Calculated properties

Sn<sub>In</sub> in InMg<sub>3</sub> in P6<sub>3</sub>/mmc (substitution level 1/12) was studied in rVV10, where its density of states N(E) averaged over approximately E<sub>F</sub> ± 0.4 eV equals 0.440 states/eV per atom.
the Cu4 Ho1 In1 (110) surface in F-43m (HoCu2In termination above 2 Cu) was studied in r²SCAN, where its WF equals 3.84 eV.
Sb on Ge's site in Li2CaGeO4 in I-42m was studied in r2SCAN with HSE06 band edges, where its ZPL energy for hole capture by the -1 charge state equals 3.97 eV, its Franck–Condon shift for hole capture at charge -1 equals 1.91 eV, its ⟨ħω⟩ (h⁺ capture, initial q = -1) equals 42 meV, its lower limit of the Huang-Rhys parameter for hole capture at q = -1 equals 45.9, its crossing-point barrier for nonradiative multiphonon hole capture by the center in charge state -1 equals 0.56 eV and its emission maximum assuming radiative hole capture by a center of charge -1 equals 2.06 eV.
Within HSE06, HgZn4S2Te3 in Cm (-2.25% biaxial strain in the (001) plane) is found to have a maximum distance from Te to its first-shell neighbors of 2.807 Å and a lattice strain perpendicular to the (001) planes of 2.186 %.